Compound  Symmetry  Functional  m_h* (∥ c) [m0]  m*_h,b [m0]  Hole mass along the a-axis [m0]
orthorhombic barium tin oxide (BaSn2O3)  #34  r²SCAN  0.44  0.90  2.7